| Compound | Symmetry | Case | Functional | Remark | Phonon-limited resistivity at 300 K [μΩ cm] | observed |
|---|---|---|---|---|---|---|
| LuPtIn | P-62m | - | PBEsol with spin–orbit coupling | - | 44.0 | - |
| MgLaY | I4mm | - | DFT (PBEsol) | doubtful | 145.7 | - |
| Hf2V3Co | R-3m | - | r2SCAN meta-GGA | - | 35.0 | - |
| NbGa2Al | I-4m2 | - | r2SCAN meta-GGA | - | 21.0 | - |
| LaNiCu4 | P-6m2 | - | r2SCAN meta-GGA | - | 22.0 | - |
| BaCuZnIn | R3m | constrained to the BaPtZnIn lattice | DFT (PBEsol) | - | 37.6 | - |
| LaIrP | I41md | - | r2SCAN meta-GGA | - | 100.0 | - |
| LaMnSi2 | Cmcm | - | DFT (PBEsol) | - | 260.0 | - |
| Ag6ZnSn | Pmm2 | - | r2SCAN meta-GGA | - | 10.0 | - |
| TiMoCAs | P-6m2 | constrained to the TiNbCAs lattice | r2SCAN meta-GGA | - | 80.5 | - |
| TiAu3 | I4/mmm | - | r2SCAN meta-GGA | - | 38.7 | - |
| Mg3IrGa3Ge2 | P-62m | - | r2SCAN meta-GGA | - | 22.0 | - |
| tetragonal Nb4N3 | - | - | r2SCAN meta-GGA | - | 36.0 | NbN0.75 (alloy): resistivity = 109 μΩ cm (300 K) |
| BaZrCu | P4/nmm | - | r2SCAN meta-GGA | - | 113.5 | - |
| ErPd3S4 | Pm-3n | - | r2SCAN meta-GGA | - | 97.0 | - |
| ordered Ti0.5Hf0.5Ir | P4/mmm | - | DFT (PBEsol) | - | 22.3 | - |